Simulation summary

Crystal	Space group	System	Theory	Result	experiment
Pd8Ga6SnGe	R3	+1% biaxial strain in the (0001) plane, other dimensions held	PBEsol	calculated VBM–CBM gap 0.00 eV	-
VNi	P4/nmm	-	LDA+SOC	DOS within ~0.2 eV of EF 0.912 states/eV per atom	-
MnPdAl	P63/mmc	double counting: fixed, kelvin: 600	PBEsol+DMFT at 600 K with a fixed double counting	magnetic-ion PDOS normalized to the total DOS at the poorer DMFT gap edge (0 when the gap is absent or determined by a wide band) 0.00 %	-
CsAgCu2Se2	C2/m	-	r²SCAN+rVV10	hole eff. mass (b direction) 0.32 m₀; effective hole mass mh parallel to [101] 1.4 m₀; effective mass of holes at an angle of 20° to [10−1] 1.8 m₀	-
Ga2SnGeS6	Fdd2	geometry optimized at the r²SCAN+rVV10 level	r²SCAN0	calculated smallest direct band-gap energy Eg,dir 3.09 eV	-
Bi2MgCrO6	P-1	-	r²SCAN+U	Cr local moment 1.74 μ_B	-
RbBeF3	P212121	-	r²SCAN shifted to the HSE06 gap	long-wavelength refractive index 1.36; ε∞ 1.85; refractive index at 589 nm 1.37; birefringence in the long-wavelength limit 0.002; birefringence at 589 nm 0.002; constringence 120	RbBeF3 (phase not stated): refractive index 1.338 (at 589 nm)
Zr2N	I41/amd	-	r²SCAN	color coordinate L* 77; CIELAB a* 0.00; b* 2; chroma (C*ab) 2	-